DFT (r2SCAN) run on tetragonal Ce3PaSc2 (space group I4_1/amd) finished: magnetic moment per formula unit = 0.00 μB
DFT-PBEsol run on monoclinic Cu2SnO4 (space group C2/m) (remark: another spin order may be lower) finished: total magnetic moment per formula unit = 2.00 μB
DFT-PBE run on orthorhombic FePd3B2 (space group Fmm2) (remark: not the ground state) finished: net magnetisation per formula unit = 2.56 Bohr magnetons
DFT (r2SCAN) run on hexagonal ScFe3Si2 (space group P6/mmm) finished: magnetic moment per formula unit = 0.00 μB
MS2 run on hexagonal Hf3Co3Ge2Si (space group P-62m) (remark: doubtful; another spin order may be lower) finished: magnetic moment = 3.14 μB per formula unit
r²SCAN+rVV10 run on CsCu2ICl2 (space group P21/m) finished: magnetic moment per formula unit = 0.00 μB
DFT (r2SCAN) run on triclinic CoFe2VO6 (space group P-1) finished: total magnetic moment per formula unit = 0.00 μB
DFT-PBE run on L12 Pt3In finished: total magnetic moment = 0.00 μB/formula unit
r²SCAN+rVV10 run on tetragonal CuHg2BS4 (space group I-42m) finished: net magnetic moment = 0.00 μB per formula unit
DFT (r2SCAN) run on Y4ZnSb (space group F-43m) finished: magnetic moment = 1.24 μB per formula unit
DFT (r2SCAN) run on rhombohedral Ce2Ru9Zn8 (space group R-3m) finished: total magnetic moment per formula unit = 6.00 μB
DFT-PBE run on hexagonal YFe2 (space group P6_3/mmc) finished: net magnetic moment = 3.30 μB per formula unit